{"formula": "Li2CsSeCl", "sg": "I4mm", "xc": "SCAN+rVV10", "theoretical band gap [eV]": 3.80}
{"formula": "VZrO4", "sg": "P2/c", "xc": "r²SCAN+U", "remark": "without LO-TO splitting", "top optical phonon [cm-1]": 780}
{"formula": "YNi2 (100) (Fd-3m)/NbAs (001) (I41md) interface", "xc": "r²SCAN+rVV10", "shortest distance across [Å]": 2.41}
{"formula": "MgSi2B12", "sg": "Pnma", "xc": "r²SCAN", "vibrational free energy (50 K) [meV/atom]": 116, "vibrational free energy (100 K) [meV/atom]": 116, "vibrational free energy (200 K) [meV/atom]": 114, "vibrational free energy (298 K) [meV/atom]": 108, "vibrational free energy (600 K) [meV/atom]": 64, "vibrational free energy (1000 K) [meV/atom]": -43}